Simulation summary

formula	symmetry	system	theory	result
CoPt₁₂In₃	P4/mmm, No. 123	-	r2SCAN	total DOS at the Fermi energy calculated with SOC 0.76 per eV per atom
Sr₂PtHfO₆	P2₁/c, No. 14	-	r2SCAN	C11 283 GPa; C12 157 GPa; C13 115 GPa; C22 285 GPa; C23 86.5 GPa; C33 343 GPa
Ca(ClO2)2	Ccce	-	r2SCAN+rVV10	C44 16.5 GPa; C55 52.3 GPa; C66 24.2 GPa
In₂Ga₄Bi	P2/m, No. 10	-	r2SCAN	mean In Bader volume 25.9 Å³; mean Ga Bader volume 19.9 Å³; mean Bi Bader volume 31.5 Å³
Zn₄Se₃S	P-43m, No. 215	zinc interstitial migration, ion charge: 2, path: the easiest	r2SCAN on a learned potential's paths	migration barrier 0.68 eV
BaCdCl4	P4/nbm	-	r2SCAN+rVV10	shortest Cd–Cl bond length 2.50 Å; shortest Ba–Cl bond length 3.14 Å
Fe₃Ir₁₃	Amm2, No. 38	(111)-oriented surface	r2SCAN	ΔE_ads of undissociated H₂O at the r²SCAN level -0.62 eV
Zn3CoN	P4/mmm	-1% uniaxial strain along [001]	LAK	magnetization M 0.19 Bohr magnetons per atom
Na2NiO2	Cmc21	at 600 K	r2SCAN+U	median mean free path Λ of thermal energy carriers 5.9 nm; median phonon group velocity (heat-carrying modes) 3.8 km s⁻¹; median lifetime of heat-carrying phonons 1.3 ps
Ta2WO8	Cm	+2.25% biaxial strain in the (001) plane	PBEsol	lowest optical phonon frequency at Γ (imaginary shown as negative) -285.2 cm-1
TiTe₄	P4/mcc, No. 124	-	r2SCAN	TCR at 300 K 0.35 % per K; 77 K resistivity 19 μΩ-cm; resistivity of a 8 nm nanowire along the most favorable of the three axes at 300 K 170 μΩ-cm; current-weighted MFP at 300 K 6.4 nm; Drude relaxation time at 300 K 13 fs; electronic thermal conductivity from the Wiedemann–Franz law at 300 K 7.6 W/(m·K)
AuCdSn	F-43m	-	r2SCAN	formation energy -0.20 eV per atom
V₄Zn₅	I4/mmm, No. 139	vacancy-mediated zinc self-diffusion, path: the easiest	r2SCAN on a learned potential's paths	migration barrier 0.40 eV
Mg₂MnF₆	P-31m, No. 162	-	r2SCAN+U	Néel transition temperature 1.3 K; mean-field transition temperature TMF 1.5 K; Curie–Weiss temperature -0.89 K; magnon bandwidth W 0.17 meV; spin-wave velocity vsw (maximum) 0.086 km s⁻¹
Ni₄AlGaSi₂Ge₄	P1, No. 1	superlattice period 2 + 2	r2SCAN	mean nearest-neighbour (NN) distance of gallium for a coordination number of 10 2.647 Å
Ti3Te2Se	R32	on the lattice of Zr3Te2Se	HSE06	theoretical electronic band gap 0.00 eV